DFT results

## SrBa3N2F2 (#8), CB electrons
r2SCAN+SOC results
max. power factor/τ (T = 300 K): 11 ×10¹⁰ W/(m K² s)
max. power factor/τ (T = 600 K): 29 ×10¹⁰ W/(m K² s)
max. power factor/τ (T = 900 K): 48 ×10¹⁰ W/(m K² s)

## Cu2InGaO4 (P-3m1), electrons
r2SCAN+SOC results
remark: The undoped crystal's own electrons and holes change the coefficient by 10 μV/K or more up to 10¹⁹ per cm³ at 900 K, and the second set's often at heavier doping and lower temperature too. Those values hang on the gap, and on giving electrons and holes the same relaxation time. r2SCAN usually makes a gap too narrow. HSE06 gives these bands a gap of 1.86 eV
max. power factor/τ (T = 300 K): 2.9 ×10¹⁰ W/(m K² s)
max. power factor/τ (T = 600 K): 8.0 ×10¹⁰ W/(m K² s)
max. power factor/τ (T = 900 K): 14 ×10¹⁰ W/(m K² s)

## 2H-SnS2 (P-3m1), holes
r2SCAN+SOC results
max. power factor/τ (T = 300 K): 24 ×10¹⁰ W/(m K² s)
max. power factor/τ (T = 600 K): 74 ×10¹⁰ W/(m K² s)
max. power factor/τ (T = 900 K): 120 ×10¹⁰ W/(m K² s)

## RbAgF3 (I4/mcm), electrons
r2SCAN+SOC results
remark: The undoped crystal's own electrons and holes change the coefficient by 10 μV/K or more up to 10²¹ per cm³ at 300 K, up to 10²¹ at 600 K and up to 10²¹ at 900 K, and the second set's often at heavier doping and lower temperature too. Those values hang on the overlap, and on giving electrons and holes the same relaxation time. r2SCAN can close a real gap. HSE06 gives these bands no gap
max. power factor/τ (T = 300 K): 1.2 ×10¹⁰ W/(m K² s)
max. power factor/τ (T = 600 K): 1.1 ×10¹⁰ W/(m K² s)
max. power factor/τ (T = 900 K): 0.15 ×10¹⁰ W/(m K² s)

## hafnium triselenide (#11), hole carriers
r2SCAN+SOC results
remark: The undoped crystal's own electrons and holes change the coefficient by 10 μV/K or more up to 10¹⁹ per cm³ at 600 K and up to 10²⁰ at 900 K, and the second set's often at heavier doping and lower temperature too. Those values, of which some even have their sign reversed, hang on the gap, and on giving electrons and holes the same relaxation time. r2SCAN usually makes a gap too narrow. HSE06 gives these bands a gap of 0.79 eV
max. power factor/τ (T = 300 K): 7.1 ×10¹⁰ W/(m K² s)
max. power factor/τ (T = 600 K): 16 ×10¹⁰ W/(m K² s)
max. power factor/τ (T = 900 K): 29 ×10¹⁰ W/(m K² s)

## 3R-tungsten disulfide, hole carriers
r2SCAN+SOC results
remark: The undoped crystal's own electrons and holes change the coefficient by 10 μV/K or more up to 10¹⁸ per cm³ at 900 K, and the second set's often at heavier doping and lower temperature too. Those values hang on the gap, and on giving electrons and holes the same relaxation time. r2SCAN usually makes a gap too narrow. HSE06 gives these bands a gap of 1.45 eV
max. power factor/τ (T = 300 K): 3.7 ×10¹⁰ W/(m K² s)
max. power factor/τ (T = 600 K): 13 ×10¹⁰ W/(m K² s)
max. power factor/τ (T = 900 K): 26 ×10¹⁰ W/(m K² s)

## osmium disilicide (#12), CB electrons
HSE06+SOC results
max. power factor/τ (T = 300 K): 7.5 ×10¹⁰ W/(m K² s)
max. power factor/τ (T = 600 K): 20 ×10¹⁰ W/(m K² s)
max. power factor/τ (T = 900 K): 34 ×10¹⁰ W/(m K² s)

## MoCu2Se4 (#121), hole carriers
HSE06+SOC results
max. power factor/τ (T = 300 K): 10 ×10¹⁰ W/(m K² s)
max. power factor/τ (T = 600 K): 31 ×10¹⁰ W/(m K² s)
max. power factor/τ (T = 900 K): 51 ×10¹⁰ W/(m K² s)